Simulation summary

* AlNiLa (P-6m2): PBEsol+DMFT γ 7.173 mJ/(mol K²); vs expt.: AlNiLa (phase not stated): Sommerfeld coefficient 1.899 mJ/(mol K²) (heat capacity)
* Sn$_2$In$_3$Ni$_4$Sb (P3m1): PBEsol+DMFT γ 10.23 mJ/(mol K²)
* Z phase (CrNbN): PBEsol+DMFT γ 3.192 mJ/(mol K²)
* Ta3Mo2 (I4/mmm): PBEsol+DMFT γ 11.220 mJ/(mol K²)
* Ru2Ga3 (I4/mmm): PBEsol+DMFT γ 4.415 mJ/(mol K²)
* ScTi2Co3 (P4/mmm): PBEsol+DMFT γ 25.200 mJ/(mol K²)
* CoHf$_2$N$_2$ (I4/mmm): PBEsol+DMFT γ 7.715 mJ/(mol K²)
* RhVSb (F-43m), pressure: 7.5 GPa: PBEsol+DMFT γ 25.131 mJ/(mol K²)